| compound | space group | method | calculated electron polaron level relative to the valence band maximum, with any spin-orbit correction to E_g [eV] |
|---|---|---|---|
| monoclinic RbKNaTlF6 | P21, No. 4 | derived from HSE06, and from the study of self-trapping (r2SCAN, with the carrier's self-interaction removed), with any spin-orbit correction | 1.94 |
| Na2TiGeO5 | P4/nmm | derived from HSE06, and from the study of self-trapping (r2SCAN, with the carrier's self-interaction removed), with any spin-orbit correction | 3.22 |